Computed values

Ta3SnH2 (space group P4_2/mmc, no. 131); r²SCAN; total spin moment per formula unit: 0.00 μB
KTi2F6 (space group Fm-3m, no. 225); r²SCAN+U; total spin moment per formula unit: 3.00 μB
Sr2MnTeO6 (space group I4/m); HSE06 (remark: not the ground state); total spin moment per formula unit: 5.0 μB
NaCa3Mn4Te8 (space group R-3m, no. 166); r²SCAN; total spin moment per formula unit: 19.00 μB
K3BP2 (space group C2/c, no. 15); r²SCAN; total spin moment per formula unit: 0.00 μB
ZrAs2O7 (space group C2/c); r²SCAN; total spin moment per formula unit: 0.00 μB
Nb3Fe2Ni (space group I4/mmm, no. 139); r²SCAN (remark: doubtful; another spin order may be lower); total spin moment per formula unit: 1.52 μB
Tl2WO6 (space group P2/c, no. 13); r²SCAN+rVV10; total spin moment per formula unit: 0.00 μB
Y4CoSi2 (space group Pm, no. 6); r²SCAN; total spin moment per formula unit: 1.20 μB
Zr2CTe (space group R-3m, no. 166); PBEsol; total spin moment per formula unit: 0.00 μB
thenardite-type cadmium orthosilicate; HSE06; total spin moment per formula unit: 0.00 μB
Dy3Se2 (space group R-3m, no. 166); r²SCAN+rVV10 (remark: 4f moments left out); total spin moment per formula unit: 0.98 μB
Pd5AgBe4 (space group P4/mmm, no. 123); r²SCAN; total spin moment per formula unit: 0.00 μB
europium(II) oxide (space group Fm-3m, no. 225); LDA; total spin moment per formula unit: 6.99 μB
tetragonal Tl2201; PBE; total spin moment per formula unit: 0.01 μB
BeSc2GeS6 (space group P21/c); r²SCAN; total spin moment per formula unit: 0.00 μB
CsInB2N2 (space group P-6m2, no. 187); r²SCAN+rVV10 (remark: the magnetic order is undecided); total spin moment per formula unit: 0.02 μB
cubic Laves phase uranium dialuminide; r²SCAN (remark: other calculations of this phase find no net moment); total spin moment per formula unit: 2.96 μB
CrRh4 (space group I4/m, no. 87); WC; total spin moment per formula unit: 1.51 μB
Ir9HgSn8Te2 (space group P-3m1, no. 164); r²SCAN; total spin moment per formula unit: 0.00 μB
La2NiAlO6 (space group P4/mmm); PBE; total spin moment per formula unit: 0.25 μB
ScZrW2MoC5 (space group Pmn2_1, no. 31); r²SCAN; total spin moment per formula unit: 0.00 μB
NbCo4Ga3 (space group I4/mmm); WC (remark: another spin order may be lower); total spin moment per formula unit: 2.23 μB
NaGaS2 (space group I-42d, no. 122); HSE06; total spin moment per formula unit: 0.00 μB